DFT results

Cu2EuSi2 (I4/mmm, #139)
functional: DFT (r2SCAN)
E above hull: 0.0 meV per atom
cohesion energy: 4.36 eV atom⁻¹
N(EF): 0.59 per eV per atom
bare Sommerfeld coefficient: 6.95 mJ/(mol K²)
crystallographic density Dx: 6.78 g/cm3

IrRh2La (R-3m, #166)
functional: DFT (r2SCAN)
E above hull: 50 meV per atom
cohesion energy: 6.01 eV atom⁻¹
N(EF): 0.89 per eV per atom
bare Sommerfeld coefficient: 8.40 mJ/(mol K²)
crystallographic density Dx: 12.21 g/cm3
formation energy with SOC: -0.535 eV atom⁻¹

V4CoTiHf2Ge4 (Amm2, #38)
functional: PBEsol+DMFT
γ: 18.66 mJ/(mol K²)

NiSnSb (R-3m)
functional: PBEsol+DMFT
γ: 3.978 mJ/(mol K²)

Ir2TaTiSr (I-4m2, #119)
functional: DFT (r2SCAN)
E above hull: 20 meV per atom
cohesion energy: 6.38 eV atom⁻¹
N(EF): 0.69 per eV per atom
bare Sommerfeld coefficient: 8.10 mJ/(mol K²)
crystallographic density Dx: 11.23 g/cm3
formation energy with SOC: -0.644 eV atom⁻¹

Sc2PdS (Cmcm)
functional: DFT (r2SCAN)
E above hull: 36 meV per atom
cohesion energy: 5.26 eV atom⁻¹
N(EF): 0.49 per eV per atom
bare Sommerfeld coefficient: 4.64 mJ/(mol K²)
crystallographic density Dx: 5.16 g/cm3

ordered Ta0.6875Nb0.3125 (Pm, #6)
functional: DFT (r2SCAN)
E above hull: 8 meV per atom
cohesion energy: 7.48 eV atom⁻¹
N(EF): 1.29 per eV per atom
bare Sommerfeld coefficient: 3.03 mJ/(mol K²)
crystallographic density Dx: 14.14 g/cm3
formation energy with SOC: -0.002 eV atom⁻¹

Al5P3S3 (Pmm2, #25)
functional: DFT (r2SCAN)
Cv(50 K): 35 J/(mol K)
Cv(100 K): 98 J/(mol K)
Cv(200 K): 187 J/(mol K)
Cv(298 K): 227 J/(mol K)
Cv(600 K): 261 J/(mol K)
Cv(1000 K): 270 J/(mol K)

NiNb5 (Cmmm, #65)
functional: PBEsol+DMFT
γ: 16.470 mJ/(mol K²)

melt-quenched amorphous Co22Fe48Ni19P11
functional: DFT (r2SCAN)
remark: a learned potential made the glass
vibrational entropy S_vib at 300 K: 3.49 k_B per atom
zero-point energy: 38.2 meV per atom

Ca2Ba2SbAsO (I4mm, #107)
functional: r²SCAN+rVV10
S_vib at 50 K: 35.0 J/(mol K)
S_vib at 100 K: 100.1 J/(mol K)
S_vib at 200 K: 197.4 J/(mol K)
S_vib at 298 K: 261.8 J/(mol K)
S_vib at 600 K: 380.1 J/(mol K)
S_vib at 1000 K: 468.3 J/(mol K)

GaAu2Sr2 (C2/m, #12)
functional: DFT (r2SCAN)
E above hull: 44 meV per atom
cohesion energy: 3.38 eV atom⁻¹
N(EF): 0.67 per eV per atom
bare Sommerfeld coefficient: 7.90 mJ/(mol K²)
crystallographic density Dx: 8.05 g/cm3
formation energy with SOC: -0.733 eV atom⁻¹

UTiNb2O10 (Fddd)
functional: DFT (r2SCAN)
Cv(50 K): 46 J/(mol K)
Cv(100 K): 122 J/(mol K)
Cv(200 K): 216 J/(mol K)
Cv(298 K): 265 J/(mol K)
Cv(600 K): 321 J/(mol K)
Cv(1000 K): 337 J/(mol K)

IrBaTl2O6 (Pmn21, #31)
functional: DFT (r2SCAN)
E above hull: 60 meV per atom
cohesion energy: 4.31 eV atom⁻¹
N(EF): 0.20 per eV per atom
bare Sommerfeld coefficient: 4.8 mJ/(mol K²)
crystallographic density Dx: 9.31 g/cm3
formation energy with SOC: -1.259 eV atom⁻¹

HfRu2Si (P4/mmm, #123)
functional: DFT (r2SCAN)
E above hull: 70 meV per atom
cohesion energy: 6.68 eV atom⁻¹
N(EF): 0.07 per eV per atom
bare Sommerfeld coefficient: 0.64 mJ/(mol K²)
crystallographic density Dx: 11.68 g/cm3
formation energy with SOC: -0.778 eV atom⁻¹

Ni2RhGe (P21)
functional: DFT (r2SCAN)
E above hull: 71 meV per atom
cohesion energy: 4.90 eV atom⁻¹
N(EF): 0.83 per eV per atom
bare Sommerfeld coefficient: 7.84 mJ/(mol K²)
crystallographic density Dx: 10.06 g/cm3